Sn3Sr5 (space group #140) by r²SCAN => percent change in lattice parameter a per 1% change in volume 0.27, % change in c per 1% change in cell volume 0.47
Pr3Si2O8Cl (space group #15) by r²SCAN => percent change in lattice parameter a per 1% change in volume 0.46, percentage b-axis strain at 1% volumetric strain 0.31, % change in c per 1% change in cell volume 0.19
Ru6Nb7B8 (space group #175) by r²SCAN => percent change in lattice parameter a per 1% change in volume 0.33, % change in c per 1% change in cell volume 0.35
LiPrSn (space group P63mc) by r²SCAN => percent change in lattice parameter a per 1% change in volume 0.30, % change in c per 1% change in cell volume 0.40
weberite-type AlZnAg2F7 by r²SCAN => percent change in lattice parameter a per 1% change in volume 0.28, percentage b-axis strain at 1% volumetric strain 0.27, % change in c per 1% change in cell volume 0.44
Ti3Te4 (space group #12) by r²SCAN => percent change in lattice parameter a per 1% change in volume 0.34, percentage b-axis strain at 1% volumetric strain 0.31, % change in c per 1% change in cell volume 0.31
Bi2O2Se (space group C2/c) by r²SCAN+rVV10 => percent change in lattice parameter a per 1% change in volume 0.64, percentage b-axis strain at 1% volumetric strain 0.17, % change in c per 1% change in cell volume 0.23